Simulation summary

According to HSE06+D3, Ge2InSe [P3m1, No. 156] has a theoretical smallest valence-to-conduction band separation at the same k-point of 0.88 eV and a theoretical density of 5.61 g/cm³.
At the hybrid DFT (HSE06) level, the Al–vacancy complex (Al_Ga–V_Zn) in IGZO (InGaZnO4) [P2/m, No. 10] (compositionally ordered alloy) (remark: the host may rearrange around Al_Ga–v_Zn(+1); a lower state of Al_Ga–v_Zn(+1) may be missing; the host may rearrange around Al_Ga–v_Zn(0); Al_Ga–v_Zn can rearrange into a lower defect) shows a metastable (+1/0) thermodynamic transition level above the valence band edge of 1.27 eV and a metastable (+1/0) thermodynamic transition level below the conduction band edge of 1.71 eV.